At the r2SCAN meta-GGA level, Ge1 S2 Sc3 [No. 71] shows a heat capacity at constant volume (50 K) of 21.0 J/(mol K), a heat capacity at constant volume (100 K) of 73.2 J/(mol K), a heat capacity at constant volume (200 K) of 121.8 J/(mol K), a heat capacity at constant volume (298 K) of 136.2 J/(mol K), a heat capacity at constant volume (600 K) of 146.4 J/(mol K) and a heat capacity at constant volume (1000 K) of 148.2 J/(mol K). According to r2SCAN meta-GGA, intermetallic Nb2Ag [No. 69] has an E_hull of 89 meV atom⁻¹, an atomization energy per atom of 5.16 eV/atom, a total density of states (TDOS) at E_F of 0.63 per eV per atom, a bare Sommerfeld coefficient of 4.47 mJ/(mol K²) and a crystal density of 9.22 g/cm^3. According to r2SCAN meta-GGA, bismuth scandate (BiScO3) [No. 14] has a heat capacity at constant volume (50 K) of 20.5 J/(mol K), a heat capacity at constant volume (100 K) of 45.0 J/(mol K), a heat capacity at constant volume (200 K) of 83.0 J/(mol K), a heat capacity at constant volume (298 K) of 101.0 J/(mol K), a heat capacity at constant volume (600 K) of 118.0 J/(mol K) and a heat capacity at constant volume (1000 K) of 122.0 J/(mol K). According to r2SCAN meta-GGA, the magnesium hafnium sulfide Mg6HfS8 [No. 225] has a vibrational entropy S_vib at T = 50 K of 22 J/(mol K), a vibrational entropy S_vib at T = 100 K of 100 J/(mol K), a vibrational entropy S_vib at T = 200 K of 270 J/(mol K), a vibrational entropy S_vib at T = 298 K of 398 J/(mol K), a vibrational entropy S_vib at T = 600 K of 645 J/(mol K) and a vibrational entropy S_vib at T = 1000 K of 834 J/(mol K). At the r2SCAN meta-GGA level, Y3IrO [Cmcm] shows an E_hull of 82 meV atom⁻¹, an atomization energy per atom of 6.15 eV/atom, a total density of states (TDOS) at E_F of 0.59 per eV per atom, a bare Sommerfeld coefficient of 7.00 mJ/(mol K²), a crystal density of 7.76 g/cm^3 and a DFT+SOC formation energy of -1.680 eV/atom. At the PBEsol+DMFT level, intermetallic LaRhGa [No. 129] shows a γ of 5.472 mJ/(mol K²). According to r2SCAN meta-GGA, the vanadium manganese silicide VMn2Si6 [No. 21] has an E_hull of 57 meV atom⁻¹, an atomization energy per atom of 4.60 eV/atom, a total density of states (TDOS) at E_F of 0.10 per eV per atom, a bare Sommerfeld coefficient of 2.07 mJ/(mol K²) and a crystal density of 5.17 g/cm^3. According to PBEsol+DMFT, the chromium nitride Cr8N [No. 136] has a γ of 30.204 mJ/(mol K²). According to r2SCAN meta-GGA, C2 Hf3 Sb2 Zr1 [No. 156] has an E_hull of 56 meV atom⁻¹, an atomization energy per atom of 6.49 eV/atom, a total density of states (TDOS) at E_F of 0.44 per eV per atom, a bare Sommerfeld coefficient of 8.32 mJ/(mol K²), a crystal density of 10.6 g/cm^3 and a DFT+SOC formation energy of -0.850 eV/atom. According to PBEsol+DMFT, the nickel vanadium sulfide NiV2S4 [No. 12] has a γ of 17.892 mJ/(mol K²). According to r2SCAN meta-GGA, CaTaB4 [P6/mmm] has an E_hull of 0.0 meV atom⁻¹, an atomization energy per atom of 6.40 eV/atom, a total density of states (TDOS) at E_F of 0.30 per eV per atom, a bare Sommerfeld coefficient of 4.26 mJ/(mol K²), a crystal density of 7.06 g/cm^3 and a DFT+SOC formation energy of -0.593 eV/atom. According to PBEsol+DMFT, CuWS4 [P2/c] (at 4 GPa) has a γ of 7.626 mJ/(mol K²). In experiments on Hf2Al3 (Fdd2), the density is 8.036 g/cm³ (X-ray). At the r2SCAN meta-GGA level, intermetallic Hf2Al3 [No. 43] shows an E_hull of 20 meV atom⁻¹, an atomization energy per atom of 5.18 eV/atom, a total density of states (TDOS) at E_F of 0.45 per eV per atom, a bare Sommerfeld coefficient of 5.25 mJ/(mol K²), a crystal density of 8.10 g/cm^3 and a DFT+SOC formation energy of -0.482 eV/atom. At the r2SCAN meta-GGA level, the strontium copper zirconium sulfide Sr2Cu2ZrS5 [No. 12] shows a vibrational entropy S_vib at T = 50 K of 37 J/(mol K), a vibrational entropy S_vib at T = 100 K of 114 J/(mol K), a vibrational entropy S_vib at T = 200 K of 242 J/(mol K), a vibrational entropy S_vib at T = 298 K of 331 J/(mol K), a vibrational entropy S_vib at T = 600 K of 498 J/(mol K) and a vibrational entropy S_vib at T = 1000 K of 624 J/(mol K). According to r2SCAN meta-GGA, In1 P1 S1 Zn1 [No. 160] has a vibrational entropy S_vib at T = 50 K of 16.0 J/(mol K), a vibrational entropy S_vib at T = 100 K of 44.0 J/(mol K), a vibrational entropy S_vib at T = 200 K of 91.6 J/(mol K), a vibrational entropy S_vib at T = 298 K of 126.4 J/(mol K), a vibrational entropy S_vib at T = 600 K of 192.4 J/(mol K) and a vibrational entropy S_vib at T = 1000 K of 242.4 J/(mol K). According to r2SCAN meta-GGA, intermetallic Ti4Ru3Ga [No. 123] has an E_hull of 46 meV atom⁻¹, an atomization energy per atom of 5.77 eV/atom, a total density of states (TDOS) at E_F of 0.47 per eV per atom, a bare Sommerfeld coefficient of 8.80 mJ/(mol K²) and a crystal density of 7.99 g/cm^3.